Ge substituting for Ga in Zr6CuGa2 (P31m) (1 in 12) was studied in DFT-r2SCAN, where its density of states within about 0.4 eV of the Fermi energy equals 1.054 states/eV per atom.
Conduction-band electrons in BaBiNO5 (Cm, monoclinic) was studied in HSE06+SOC, where its maximum power factor per unit relaxation time (PF/τ) at 300 K equals 6.3 ×10¹⁰ W/(m K² s), its maximum power factor per unit relaxation time (PF/τ) at 600 K equals 8.4 ×10¹⁰ W/(m K² s) and its maximum power factor per unit relaxation time (PF/τ) at 900 K equals 7.6 ×10¹⁰ W/(m K² s).
CrMn3O24P6Te2 (P1, triclinic) was studied in r²SCAN+U, where its manganese 3d occupation number per atom equals 5.1, its band center ε_3d − E_VBM of occupied Mn states equals -2.83 eV, its chromium 3d occupation number per atom equals 4.0, its band center ε_3d − E_VBM of occupied Cr states equals -2.36 eV, its phosphorus 3p occupation number per atom equals 1.0 and its band center ε_3p − E_VBM of occupied P states equals -6.10 eV.
Within DFT-r2SCAN, YZrCu (C2/m) is found to have a CIELAB lightness of 81, a CIELAB a* (+ red, − green) of 1, a b* value of 1 and a C* (CIELAB color) of 2.
The (11-20) surface of Al4N3P (P3m1) (6.5 Å film) was studied in DFT-r2SCAN, where its specific surface energy equals 1.08 J/m2.
Within DFT-HSE06, Cu6NiPt3Sc6 (P-6, hexagonal) is found to have a density of states within about 0.4 eV of the Fermi energy of 0.502 states/eV per atom.
CrO6Pd3 (Cmmm, orthorhombic) was studied in DFT-r2SCAN, where its formation energy from the elements equals -0.90 eV atom⁻¹.
Within r²SCAN with HSE06 band edges, the point defect C(O) in barium tetragermanate (P321, trigonal) (Wyckoff position 6g (0.25, 0.51, 0.33)) (remark: further charges may be stable; The perfect crystal gains by a distortion that a defect or a carrier set off in another calculation, so it is probably unstable at 0 K, and these numbers are for the undistorted form) is found to have a (-1/-2) double acceptor level above the valence band of 4.71 eV.